{"formula": "MnSn2", "sg": "I4/mcm", "xc": "DFT (r2SCAN)", "volume of the unit cell (12 atoms) [Å³]": 258.4}
{"formula": "NaNi₃GeS₂", "sg": "R3̄m", "xc": "r²SCAN+rVV10", "volume of the unit cell (hexagonal axes) [Å³]": 346.9, "number of atoms in the cell": 21}
{"formula": "SrNiCl₆", "sg": "R3̄", "xc": "PET-OMAD-S (machine-learned potential)", "volume of the unit cell (hexagonal axes, 24 atoms) [Å³]": 561.4}
{"formula": "LaCo₂PtAl₅", "sg": "I4mm", "xc": "DFT (r2SCAN)", "volume of the unit cell (18 atoms) [Å³]": 292.0}
{"formula": "Cs₂₀Ag₈BiAu₂Ta₉Te₄₀", "sg": "F222", "xc": "r²SCAN+rVV10", "volume of the unit cell (Z = 4) [Å³]": 12840}
{"formula": "CdHg₂ZnS₄", "sg": "R3m", "xc": "DFT-PBEsol", "volume of the unit cell (hexagonal axes) [Å³]": 565.8, "number of formula units Z": 3, "volume per atom [Å³]": 23.58}
{"formula": "Fe2Mn3", "sg": "I4/mmm", "xc": "DFT-PBE", "remark": "not the ground state", "volume of the unit cell [Å³]": 111.2, "number of formula units Z": 2}
{"formula": "Rb₂RuO₂F₄", "sg": "C2/m", "xc": "DFT (r2SCAN)", "volume of the unit cell [Å³]": 292.0, "number of formula units Z": 2}
{"formula": "aluminum", "xc": "EAM (force field)", "volume of the unit cell (4 atoms) [Å³]": 66.43}
{"formula": "Nb₅Pb", "sg": "Cmmm", "xc": "DFT (r2SCAN)", "volume of the unit cell (Z = 2) [Å³]": 226.0, "volume per atom [Å³]": 18.84}
{"formula": "xenon difluoride", "sg": "I4/mmm", "xc": "HSE06+D3", "volume of the unit cell (6 atoms) [Å³]": 138.1, "volume per atom [Å³]": 23.01}
{"formula": "YMoN₂", "sg": "C2/m", "xc": "DFT (r2SCAN)", "volume of the unit cell (Z = 4) [Å³]": 189.6}
{"formula": "TiTaVNbO₈", "sg": "Pmm2", "xc": "MACE-MPA-0 (machine-learned potential)", "volume of the unit cell [Å³]": 226.7, "number of atoms in the cell": 12}
{"formula": "InAlP2", "sg": "P-4m2", "xc": "WC", "volume of the unit cell [Å³]": 92.52, "number of formula units Z": 1}
{"formula": "Li₂SrSiSe₄", "sg": "I4̄2m", "xc": "DFT (r2SCAN)", "volume of the unit cell [Å³]": 379.5, "number of formula units Z": 2}
{"formula": "Rb₃VS₃", "sg": "P2₁/c", "xc": "r²SCAN+rVV10", "volume of the unit cell [Å³]": 843.4, "number of formula units Z": 4, "volume per atom [Å³]": 30.12}
{"formula": "LaAu₂GaO₄", "sg": "C2/m", "xc": "SevenNet-l3i5 (machine-learned potential)", "volume of the unit cell (Z = 2) [Å³]": 257.9}
{"formula": "rock-salt zinc sulfide", "sg": "Fm3̄m", "xc": "SevenNet-l3i5 (machine-learned potential)", "volume of the unit cell [Å³]": 134.1, "number of formula units Z": 4}
{"formula": "Zn₂In₂S₂Se₃", "sg": "P3̄m1", "xc": "PET-MAD-S 1.6+D3(BJ) (machine-learned potential)", "volume of the unit cell [Å³]": 208.1, "number of formula units Z": 1}
{"formula": "Ag₂SiS₃", "sg": "C2/c", "xc": "DFT (r2SCAN)", "volume of the unit cell [Å³]": 513.4, "number of atoms in the cell": 24}
{"formula": "hafnium silicate", "sg": "P6₃mc", "xc": "DFT (r2SCAN)", "remark": "doubtful", "volume of the unit cell (12 atoms) [Å³]": 275.4}
{"formula": "Fr₂Tl₃I₅", "sg": "C2/m", "xc": "r²SCAN+D3(BJ)-ATM", "volume of the unit cell (20 atoms) [Å³]": 1005}
{"formula": "Ta8Pb", "sg": "I4/mmm", "xc": "r²SCAN+rVV10", "volume of the unit cell [Å³]": 333.0, "number of formula units Z": 2}
{"formula": "Mg₇(HPO₄)₄(PO₄)₂", "sg": "P1̄", "xc": "DFT (r2SCAN)", "volume of the unit cell (41 atoms) [Å³]": 416.2}